Calculated properties

[r2SCAN meta-GGA] Ga4O5 [C2/m]: density = 5.65 g/cm³, energy above competing phases = 46 meV/atom, cohesive energy = 4.74 eV/atom
[r2SCAN+rVV10] monoclinic AgCuK4As2 [C2/m, no. 12]: vibrational free energy (50 K) = 20 meV/atom, vibrational free energy (100 K) = 14 meV/atom, vibrational free energy (200 K) = -14 meV/atom, vibrational free energy (298 K) = -53 meV/atom, vibrational free energy (600 K) = -216 meV/atom, vibrational free energy (1000 K) = -493 meV/atom
[DFT (PBEsol)] orthorhombic Pd4NiIr [Amm2, no. 38], -0.75% biaxial strain in the (001) plane: density of states within about 0.2 eV of the Fermi level = 1.879 states/eV per atom, spin polarisation near the Fermi level = -35.02 %, largest spin moment on one atom = 0.879 μB, energy relative to the unstrained cell = 1.786 meV/atom, mean in-plane stress, positive in tension = -2.645 GPa
[r2SCAN meta-GGA] monoclinic PdCl3 [C2/c, no. 15]: hole mass (along [10−1]) = 0.92 m_e, hole mass (along b) = 1.8 m_e, hole mass (at 26° from the normal to the bc plane) = 6.7 m_e
[r2SCAN meta-GGA] CsCl-type AlOs, (211) face: surface energy = 2.71 J/m2
[r2SCAN meta-GGA] monoclinic CaCsPO4 [P2_1/m, no. 11]: electron density of states mass = 0.51 m_e, effective density of conduction states at 300 K = 9.1e+18 per cm³, distance to the next conduction band = 0.74 eV, hole mass = 13 m_e, hole density of states mass = 13 m_e, effective density of valence states at 300 K = 1.1e+21 per cm³
[r2SCAN meta-GGA] orthorhombic AlGaZr [Pnma, no. 62]: elastic constant (C11) = 235 GPa, elastic constant (C12) = 76.7 GPa, elastic constant (C13) = 57.8 GPa, elastic constant (C22) = 211 GPa, elastic constant (C23) = 76.5 GPa, elastic constant (C33) = 208 GPa
[PBEsol+DMFT] orthorhombic Ni4Pd5 [Immm, no. 71]: largest lasting moment of a d shell in the paramagnet = 0.718 μB, largest instantaneous moment of a d shell = 1.058 μB
[r2SCAN, from the elastic constants] rock-salt PbSe [Fm-3m]: longitudinal sound speed of a polycrystal = 3.36 km/s, shear sound speed of a polycrystal = 1.91 km/s, Debye temperature from the elastic constants = 198 K [observed: longitudinal speed of sound 3200 m/s (300 K, ultrasonic pulse-echo), transverse speed of sound 1760 m/s (NaCl type), Debye temperature 138 K (200 K, calorimetric)]
[r2SCAN + spin-orbit coupling] tetragonal NiFeZrSc [P4mm, no. 99]: orbital moments (spins along c, Sc) = -0.003 μB, orbital moments (spins along a, Sc) = -0.004 μB
[r2SCAN+U] triclinic Co3Fe4P6O24 [P-1, no. 2]: elastic constant (C24) = 1.0 GPa, elastic constant (C25) = -9.5 GPa, elastic constant (C26) = -0.8 GPa, elastic constant (C34) = -10.3 GPa, elastic constant (C35) = -8.5 GPa, elastic constant (C36) = -1.7 GPa
[r2SCAN+rVV10] monoclinic Ru2Bi5O12 [C2/m, no. 12]: computed band gap = 0.69 eV
[HSE06 hybrid DFT] orthorhombic Ti5Sr4K2O14Cl2 [Fmm2, no. 42]: computed band gap = 3.37 eV
[r2SCAN meta-GGA] trigonal Ga2Ir2MgSr [P-3m1, no. 164]: permittivity at 633 nm (ε1) = -2.5, permittivity at 633 nm (ε2) = 14
[r2SCAN meta-GGA] antiperovskite AlGd3C: formation energy = -0.39 eV/atom
[r2SCAN meta-GGA] tetragonal InRhMg2 [P4/mmm, no. 123]: width of hyperbolic range = 0.00 eV, mean interband ε2 from 800 to 2500 nm = 38
[DFT (PBEsol)] tetragonal Ru2Sr3O7 [I4/mmm, no. 139], +1% biaxial strain in the (110) plane: density of states within about 0.4 eV of the Fermi level = 0.532 states/eV per atom, spin polarisation near the Fermi level = -4.89 %, largest spin moment on one atom = 0.816 μB
[r2SCAN+rVV10] triclinic C8H8O4Zn [P-1, no. 2]: formation energy = -0.50 eV/atom
[r2SCAN+rVV10] cubic GaN(100) with a Bi12GeO20(100) overlayer: work of separation = 2.93 J/m², shortest distance across = 1.84 Å, interface dipole = -4.00 eV
[r2SCAN meta-GGA] Sn deposited on 4H-SiC(000-1): interface energy = 1.68 J/m²
[r2SCAN+U] monoclinic MnLaF5 [C2/c, no. 15]: mean Bader basin volume (La) = 18.9 Å³, mean Bader basin volume (Mn) = 10.3 Å³, mean Bader basin volume (F) = 17.4 Å³
[r2SCAN with HSE06 band edges] orthorhombic Sn2Al2Ca2O9 [Pbcn, no. 60], vacancy on the Ca sublattice: unpaired electrons (charge -1) = 1, unpaired electrons (charge -2) = 0.00
[r2SCAN meta-GGA] cubic Ru2Mo3N [P4_132, no. 213]: quadrupole coupling size (Ru) = 10.2 MHz, highest NQR line (Ru) = 3.06 MHz, field gradient Vzz (N) = 0.17 ×10²¹ V/m², field gradient's asymmetry (N) = 0.00, quadrupole coupling size (N) = 0.083 MHz, highest NQR line (N) = 0.062 MHz
[HSE06 hybrid DFT] cubic AlLiCs2H6 [Fm-3m, no. 225], on the lattice of Rb2LiAlH6: onset of strong absorption (10 per μm) = 5.523 eV, reflectance at 589 nm = 10.90 %, refractive index at 589 nm = 1.986, extinction coefficient at 589 nm = 0.000, refractive index at 193 nm = 2.567, extinction coefficient at 193 nm = 0.940
[r2SCAN meta-GGA] cubic Sr4Cs3F12 [Im-3, no. 204]: computed band gap = 0.00 eV
[r2SCAN meta-GGA] orthorhombic Ag5PS4Cl2 [Amm2, no. 38]: electron effective mass = 0.27 m_e
[HSEsol] cubic WV6Si [Pm-3, no. 200]: lowest optical phonon at the zone centre (negative if imaginary) = 124.0 cm⁻¹
[Meep, on PBEsol] cubic Ga4Rh4Ca3 [I-43m, no. 217], gap: HSE06, wavelength: 193, period: 100, width: 30, height: 150: wire-grid extinction ratio at 193 nm = 14.1 dB, wire-grid transmittance at 193 nm = 25 %
[r2SCAN + spin-orbit coupling] triclinic Zn2MgBaF8 [P-1, no. 2], conduction-band electrons: Seebeck coefficient at 900 K (doping 1e+18 per cm³) = -562 μV/K, Seebeck coefficient at 900 K (doping 1e+19 per cm³) = -364 μV/K, Seebeck coefficient at 900 K (doping 1e+20 per cm³) = -178 μV/K
[r2SCAN+rVV10] tetragonal Hf5Te2 [I4/mmm, no. 139]: exfoliation energy = 29.4 meV/Å², exfoliation energy without the dispersion term = 7.6 meV/Å²
[r2SCAN meta-GGA] orthorhombic Sc4BSe3 [Cmmm, no. 65]: interband ε2 (0.5 eV) = 5.3, interband ε2 (0.75 eV) = 2.2, interband ε2 (1 eV) = 5.9, interband ε2 (1.25 eV) = 10, interband ε2 (1.5 eV) = 13, interband ε2 (2 eV) = 8.4
[r2SCAN+rVV10] Pnma SrNbO3(101) on Pm-3m UO3(100), fit 3 (remark: this method failed a lab check: work of separation): work of separation = 2.26 J/m²